[HSE06 + SOC] zirconium diarsenide [No. 62]: intrinsic thermopower at 300 K with a scattering rate proportional to the density of states = 1 μV/K, intrinsic thermopower at 600 K with a scattering rate proportional to the density of states = 10 μV/K, intrinsic thermopower at 900 K with a scattering rate proportional to the density of states = 16 μV/K
[r2SCAN + SOC] Sr2Cu2O5 [No. 55] (remark: The undoped crystal's own electrons and holes change the coefficient by 10 μV/K or more up to 10²¹ per cm³ at 300 K, up to 10²¹ at 600 K and up to 10²¹ at 900 K, and the second set's often at heavier doping and lower temperature too. Those values, of which some even have their sign reversed, hang on the overlap, and on giving electrons and holes the same relaxation time. r2SCAN can close a real gap): intrinsic thermopower at 300 K with a scattering rate proportional to the density of states = -62 μV/K, intrinsic thermopower at 600 K with a scattering rate proportional to the density of states = -90 μV/K, intrinsic thermopower at 900 K with a scattering rate proportional to the density of states = -92 μV/K
[HSE] HoAl3 [No. 221]: intrinsic thermopower at 300 K with a scattering rate proportional to the density of states = 3 μV/K, intrinsic thermopower at 600 K with a scattering rate proportional to the density of states = 3 μV/K, intrinsic thermopower at 900 K with a scattering rate proportional to the density of states = 3 μV/K
[r2SCAN + SOC] SrAu2P4 [Fddd] (remark: The undoped crystal's own electrons and holes change the coefficient by 10 μV/K or more up to 10¹⁸ per cm³ at 300 K, up to 10¹⁹ at 600 K and up to 10²⁰ at 900 K, and the second set's often at heavier doping and lower temperature too. Those values hang on the gap, and on giving electrons and holes the same relaxation time. r2SCAN usually makes a gap too narrow. HSE06 gives these bands a gap of 0.45 eV): intrinsic thermopower at 300 K with a scattering rate proportional to the density of states = -104 μV/K, intrinsic thermopower at 600 K with a scattering rate proportional to the density of states = 77 μV/K, intrinsic thermopower at 900 K with a scattering rate proportional to the density of states = 128 μV/K